- Ca3Al2O6 (#139), O_{i}, in the growth that favours it most: r2SCAN with HSE06 band edges (remark: further charges may be stable) formation energy with Fermi level at valence band top (charge -1) 1.78 eV, formation energy with Fermi level at valence band top (charge -2) 2.68 eV
- Ru2Si3 (#60), V_{Si}, site 8d at 0.18 0.06 0.59, in the growth that favours it most: r2SCAN with HSE06 band edges (remark: further charges may be stable) formation energy with Fermi level at valence band top (charge -4) 4.00 eV
- SrTiO3 (#99), Sr_{i}, in the growth that favours it most: r2SCAN with HSE06 band edges (remark: further charges may be stable; By its imaginary polar vibration the perfect crystal would distort at 0 K, and these numbers are for the undistorted form) formation energy with Fermi level at valence band top (charge +2) 0.05 eV, formation energy with Fermi level at valence band top (charge +1) 3.40 eV, formation energy with Fermi level at valence band top (charge 0) 6.76 eV
- monoclinic InNbO4, V_{In}, in the growth that favours it most: r2SCAN with HSE06 band edges (remark: further charges may be stable) formation energy with Fermi level at valence band top (charge -3) 10.39 eV
- ordered Mg0.5Cd0.5Te (#115), Li_{Mg}, in the growth that favours it most: r2SCAN+rVV10 with HSE06 band edges (remark: further charges may be stable) formation energy with Fermi level at valence band top (charge +1) 1.16 eV, formation energy with Fermi level at valence band top (charge 0) 1.00 eV, formation energy with Fermi level at valence band top (charge -1) 1.41 eV
- tetragonal PbTeO3, H_{i}, in the growth that favours it most: r2SCAN with HSE06 band edges formation energy with Fermi level at valence band top (charge +1) -1.67 eV, formation energy with Fermi level at valence band top (charge -1) 4.49 eV
- CsOH (#62), H_{i}, in the growth that favours it most: r2SCAN with HSE06 band edges formation energy with Fermi level at valence band top (charge +1) -2.38 eV, formation energy with Fermi level at valence band top (charge -1) 5.35 eV
- CdSnF6 (#148), Sb_{Sn}, in the growth that favours it most: r2SCAN with HSE06 band edges formation energy with Fermi level at valence band top (charge +1) -4.40 eV, formation energy with Fermi level at valence band top (charge -1) 6.04 eV
- Ba3SrZn2W2O12 (#160), H_{i}, in the growth that favours it most: r2SCAN with HSE06 band edges (remark: further charges may be stable) formation energy with Fermi level at valence band top (charge +1) -1.68 eV, formation energy with Fermi level at valence band top (charge 0) 1.98 eV, formation energy with Fermi level at valence band top (charge -1) 6.63 eV
- Ca2Ge (#225), Ga_{Ge}, in the growth that favours it most: r2SCAN with HSE06 band edges formation energy with Fermi level at valence band top (charge +2) 0.11 eV, formation energy with Fermi level at valence band top (charge +1) 0.06 eV, formation energy with Fermi level at valence band top (charge 0) 0.59 eV, formation energy with Fermi level at valence band top (charge -1) 1.52 eV
- Na2Te2O5 (#15), V_{O}, site 8f at 0.25 0.25 0.37, in the growth that favours it most: r2SCAN with HSE06 band edges (remark: further charges may be stable) formation energy with Fermi level at valence band top (charge +2) -2.24 eV, formation energy with Fermi level at valence band top (charge +1) -0.32 eV, formation energy with Fermi level at valence band top (charge 0) 1.37 eV
- Tb2SiCl2 (#164), Tb_{i}, in the growth that favours it most: r2SCAN+rVV10 with HSE06 band edges (remark: further charges may be stable) formation energy with Fermi level at valence band top (charge +3) 0.65 eV, formation energy with Fermi level at valence band top (charge +2) 0.70 eV
- BaThBr6 (Pmma), Ba on Th's site, in the growth that favours it most: r2SCAN+rVV10 with HSE06 band edges (remark: further charges may be stable) formation energy with Fermi level at valence band top (charge -1) 3.67 eV, formation energy with Fermi level at valence band top (charge -2) 4.79 eV
- LaCuOS (#129), H_{i}, in the growth that favours it most: r2SCAN with HSE06 band edges formation energy with Fermi level at valence band top (charge +1) 0.61 eV, formation energy with Fermi level at valence band top (charge 0) 2.55 eV, formation energy with Fermi level at valence band top (charge -1) 3.63 eV
- 3R-LaCuO2, Zr_{La}, in the growth that favours it most: r2SCAN with HSE06 band edges formation energy with Fermi level at valence band top (charge -1) 6.19 eV
- wurtzite InSb, V_{In}, in the growth that favours it most: r2SCAN+rVV10 with HSE06 band edges (remark: further charges may be stable) formation energy with Fermi level at valence band top (charge +1) 2.10 eV, formation energy with Fermi level at valence band top (charge -1) 2.51 eV, formation energy with Fermi level at valence band top (charge -2) 2.64 eV
- ordered GaSb0.5P0.5 (#122), Mg_{Ga}, in the growth that favours it most: r2SCAN with HSE06 band edges formation energy with Fermi level at valence band top (charge 0) 1.06 eV, formation energy with Fermi level at valence band top (charge -1) 1.09 eV
- diamond cubic Si, Mo_{Si}, in the growth that favours it most: r2SCAN with HSE06 band edges (remark: further charges may be stable) formation energy with Fermi level at valence band top (charge +2) 4.95 eV, formation energy with Fermi level at valence band top (charge +1) 4.54 eV, formation energy with Fermi level at valence band top (charge 0) 4.23 eV, formation energy with Fermi level at valence band top (charge -1) 5.36 eV, formation energy with Fermi level at valence band top (charge -2) 6.91 eV
- monoclinic SiAs, S_{As}, site 4i at 0.04 0 0.32, in the growth that favours it most: r2SCAN+rVV10 with HSE06 band edges formation energy with Fermi level at valence band top (charge +1) 0.40 eV, formation energy with Fermi level at valence band top (charge 0) 1.79 eV, formation energy with Fermi level at valence band top (charge -1) 2.46 eV
- Zn4SeS3 (P-43m), interstitial Se, in the growth that favours it most: r2SCAN with HSE06 band edges formation energy with Fermi level at valence band top (charge +2) 1.75 eV, formation energy with Fermi level at valence band top (charge +1) 1.97 eV
- c-Zr3N4 (I-43d), interstitial Li, in equilibrium with the phases into which the crystal would decompose: r2SCAN with HSE06 band edges formation energy with Fermi level at valence band top (charge +1) 3.37 eV, formation energy with Fermi level at valence band top (charge 0) 4.92 eV
- AgSO3F (#4), V_{O}, site 2a at 0.22 0.62 0.89, in the growth that favours it most: r2SCAN with HSE06 band edges (remark: further charges may be stable) formation energy with Fermi level at valence band top (charge 0) 0.59 eV
- NaCl-type SrSe, Li_{Sr}, in the growth that favours it most: r2SCAN+rVV10 with HSE06 band edges (remark: further charges may be stable) formation energy with Fermi level at valence band top (charge +1) 1.79 eV, formation energy with Fermi level at valence band top (charge 0) 1.41 eV, formation energy with Fermi level at valence band top (charge -1) 1.91 eV
- TiO2-II (Pbcn), Ti vacancy, in the growth that favours it most: r2SCAN with HSE06 band edges formation energy with Fermi level at valence band top (charge +2) 4.16 eV, formation energy with Fermi level at valence band top (charge +1) 4.70 eV, formation energy with Fermi level at valence band top (charge 0) 6.29 eV, formation energy with Fermi level at valence band top (charge -1) 8.11 eV, formation energy with Fermi level at valence band top (charge -2) 9.70 eV, formation energy with Fermi level at valence band top (charge -4) 11.88 eV
- MgTi2O2(PO4)2 (P21/c), Mg vacancy, in the growth that favours it most: r2SCAN with HSE06 band edges formation energy with Fermi level at valence band top (charge +2) 2.00 eV, formation energy with Fermi level at valence band top (charge +1) 2.96 eV, formation energy with Fermi level at valence band top (charge -1) 5.00 eV, formation energy with Fermi level at valence band top (charge -2) 6.88 eV
- MgHgSn2As4 (I-4), Hg vacancy, in the growth that favours it most: r2SCAN+rVV10 with HSE06 band edges (remark: further charges may be stable) formation energy with Fermi level at valence band top (charge 0) 2.04 eV, formation energy with Fermi level at valence band top (charge -2) 2.36 eV
- rock salt PbSe, Pb_{i}, in the growth that favours it most: r2SCAN+rVV10 with HSE06 band edges (remark: further charges may be stable) formation energy with Fermi level at valence band top (charge +2) 1.19 eV, formation energy with Fermi level at valence band top (charge 0) 2.57 eV
- Sc3GaTe6 (#36), Co_{Sc}, site 8b at 0.18 0.4 0.11, in the growth that favours it most: r2SCAN+rVV10 with HSE06 band edges formation energy with Fermi level at valence band top (charge +2) 1.51 eV, formation energy with Fermi level at valence band top (charge 0) 1.22 eV, formation energy with Fermi level at valence band top (charge -1) 1.32 eV, formation energy with Fermi level at valence band top (charge -2) 2.87 eV
- ordered Cd0.5Zn0.5Se (#31), N_{Se}, site 2a at 0 0.44 0.13, in the growth that favours it most: r2SCAN+rVV10 with HSE06 band edges formation energy with Fermi level at valence band top (charge +1) 3.74 eV, formation energy with Fermi level at valence band top (charge 0) 3.17 eV, formation energy with Fermi level at valence band top (charge -1) 3.23 eV
- ordered Hg0.25Zn0.75Te (#31), vanadium substituting for zinc, site 2a at 0 0.83 0.5, in the growth that favours it most: r2SCAN+rVV10 with HSE06 band edges (remark: further charges may be stable) formation energy with Fermi level at valence band top (charge +2) 0.86 eV, formation energy with Fermi level at valence band top (charge +1) 0.38 eV, formation energy with Fermi level at valence band top (charge 0) 1.12 eV, formation energy with Fermi level at valence band top (charge -1) 2.89 eV, formation energy with Fermi level at valence band top (charge -2) 5.18 eV
- BaAgSeF (#129), Se_{F}, in the growth that favours it most: r2SCAN with HSE06 band edges (remark: further charges may be stable) formation energy with Fermi level at valence band top (charge 0) 2.58 eV, formation energy with Fermi level at valence band top (charge -1) 3.34 eV
- MgHg2CdTe4 (I-42m), Te vacancy, in the growth that favours it most: r2SCAN+rVV10 with HSE06 band edges formation energy with Fermi level at valence band top (charge +2) 0.60 eV, formation energy with Fermi level at valence band top (charge 0) 1.80 eV, formation energy with Fermi level at valence band top (charge -1) 2.95 eV, formation energy with Fermi level at valence band top (charge -2) 3.50 eV